Simulation summary

crystal	space group	functional	result
Cu2Au2Ga	#36	r2SCAN	mean Bader charge (Cu) 0.21 e; mean Bader charge (Au) -0.50 e; mean Bader charge (Ga) 0.58 e
Ba2SbCl	#62	r²SCAN+rVV10	mean Bader charge (Ba) 1.37 e; mean Bader charge (Sb) -1.89 e; mean Bader charge (Cl) -0.86 e
C16H18N4S2	#14	r²SCAN+rVV10	mean Bader charge (C) 0.21 e; mean Bader charge (H) 0.11 e; mean Bader charge (N) -1.31 e; mean Bader charge (S) 0.02 e
Ba3Ag5	#63	r2SCAN	mean Bader charge (Ba) 1.22 e; mean Bader charge (Ag) -0.73 e
SrBiNbO6	P-31c	r2SCAN	mean Bader charge (Sr) 1.71 e; mean Bader charge (Bi) 2.62 e; mean Bader charge (Nb) 2.87 e; mean Bader charge (O) -1.20 e
Ba2Pt4ZnSn3	P-4m2	r2SCAN	mean Bader charge (Ba) 1.32 e; mean Bader charge (Pt) -1.16 e; mean Bader charge (Zn) 0.37 e; mean Bader charge (Sn) 0.54 e
Ti5VC6	C2/m	r2SCAN	mean Bader charge (Ti) 1.78 e; mean Bader charge (V) 1.66 e; mean Bader charge (C) -1.76 e
Pd6Al2P	#189	r2SCAN	mean Bader charge (Pd) -0.62 e; mean Bader charge (Al) 1.84 e; mean Bader charge (P) 0.00 e
YTaIr2Sb2	Pmn21	r2SCAN	mean Bader charge (Y) 1.69 e; mean Bader charge (Ta) 1.57 e; mean Bader charge (Ir) -1.60 e; mean Bader charge (Sb) -0.03 e
BaTe2	I4/mcm	r²SCAN+rVV10	mean Bader charge (Ba) 1.39 e; mean Bader charge (Te) -0.70 e
CaIr2O6	#62	r2SCAN	mean Bader charge (Ca) 1.63 e; mean Bader charge (Ir) 2.06 e; mean Bader charge (O) -0.96 e
CaMgTe2	#59	r²SCAN+rVV10	mean Bader charge (Ca) 1.46 e; mean Bader charge (Mg) 1.65 e; mean Bader charge (Te) -1.56 e